- VCu$_2$LiO$_4$ in Pmn2$_1$: a learned potential, harmonic, on a structure that the potential relaxed and DFT didn't MLIP ratio of the top to the bottom of the first phonon gap (1 if gapless) 1.24, ZPE (MLIP) 61.9 meV per atom, harmonic lattice entropy at 298 K from ML force field phonons 196.0 J/(mol K)